r2SCAN+SOC run on Hf₅W in Cmmm finished: energy of formation = 0.10 eV/atom
DFT-r2SCAN run on Ba₃Y₂MoO₉ in Immm finished: energy of formation = -3.17 eV/atom
r2SCAN+rVV10 run on CsLiTlI3 in Cmcm finished: energy of formation = -1.27 eV/atom
DFT-r2SCAN run on FePa₄O₁₀ in I4/m finished: energy of formation = -3.51 eV/atom
DFT (LDA) run on Ca₂Pt₂Hg in Immm (remark: doubtful: it includes the strain energy of another functional's geometry) finished: energy of formation = -0.81 eV/atom
DFT-r2SCAN run on SrInRhO₄ in P2₁/c finished: energy of formation = -1.90 eV/atom
DFT-PBEsol run on Sc3Fe2Au in P4/mmm finished: energy of formation = -0.35 eV/atom
DFT-r2SCAN run on Ba₃TiSn₂O₉ in P-3m1 finished: energy of formation = -2.78 eV/atom
DFT-HSE06 run on CsAl₃GeSb₂ in P4₂/mmc finished: energy of formation = -0.26 eV/atom
r2SCAN+U run on CsPu2Cl6 in C2/m finished: energy of formation = -2.40 eV/atom
DFT-PBEsol run on B2 TmZn finished: energy of formation = -0.35 eV/atom
DFT-r2SCAN run on Y3PdZn2Al3 in P-62m finished: energy of formation = -0.69 eV/atom
PET-MAD-S 1.6+D3(BJ) (machine-learned potential) run on ordered Cd₀.₈Mg₀.₂S in I-4m2 finished: energy of formation = -1.03 eV/atom
PET-OMat-S (machine-learned potential) run on ordered Mg₂Zn₀.₅Hg₀.₅As₂ in P3m1, superlattice period 1 + 1 finished: energy of formation = -0.38 eV/atom
MACE-MPA-0 (machine-learned potential) run on Rb₂TeO₄ in I4/mmm finished: energy of formation = -1.48 eV/atom
DFT-r2SCAN run on Mg₄In₂Ga in Immm finished: energy of formation = -0.07 eV/atom
r2SCAN+U run on Li₇UO₆ in R3 finished: energy of formation = -2.47 eV/atom
DFT-r2SCAN run on Cd₃Zn₃SSe₅ in P3m1 (remark: doubtful: it includes the strain energy of another functional's geometry) finished: energy of formation = -0.78 eV/atom
DFT-r2SCAN run on ZrNiPdAl₅ in I4mm finished: energy of formation = -0.66 eV/atom
DFT-PBEsol run on DyCd in Pm-3m finished: energy of formation = -0.33 eV/atom
DFT-r2SCAN run on CrMnPtGa in F-43m finished: energy of formation = -0.45 eV/atom
DFT (LDA) run on Al₃P₂As in Imm2 finished: energy of formation = -0.56 eV/atom
GAM run on Ti4CoCuAl4 in P4mm, 2 + 2 superlattice finished: energy of formation = -0.35 eV/atom
r2SCAN+rVV10 run on Hg3CdTe4 in P-43m finished: energy of formation = -0.25 eV/atom
r2SCAN+U+rVV10 run on AgMoCl₆ in P-1 finished: energy of formation = -0.84 eV/atom
PET-OMAD-S (machine-learned potential) run on ordered Cd₀.₆Hg₀.₄Se in R3m finished: energy of formation = -0.42 eV/atom
r2SCAN+rVV10 run on Cs₃LuAs₂S₈ in P-1 finished: energy of formation = -1.08 eV/atom
DFT-r2SCAN run on TiTa₂Au in P4mm finished: energy of formation = -0.14 eV/atom
r2SCAN+rVV10 run on Cu₃Sn₂O₅ in P4/nmm finished: energy of formation = -1.00 eV/atom
optB88-vdW run on NbPd₆Sb in P4/mmm finished: energy of formation = -0.34 eV/atom
DFT-r2SCAN run on LiTeF₅ in Cc finished: energy of formation = -2.52 eV/atom
DFT-r2SCAN run on ordered Ag₃AuTe₁.₇₅Se₀.₂₅ in P1 finished: energy of formation = -0.09 eV/atom